* wurtzite BeO (P63mc), mobile holes (h⁺): PBEsol on HSE06 bands+SOC (remark: Along at least one direction, the mobility isn't converged; The power factor isn't converged with the carriers' mesh of wavevectors) transport effective mass along the a axis at room temperature 2.7 mₑ, conductivity effective mass along the c axis at room temperature 1.0 mₑ
* orthorhombic Sb2Se3 (Pnma), electrons: PBEsol on HSE06 bands+SOC (remark: Along at least one direction, the mobility isn't converged) transport effective mass along the a axis at room temperature 2.4 mₑ, m*_cond ∥ b at room temperature 0.16 mₑ, conductivity effective mass along the c axis at room temperature 0.67 mₑ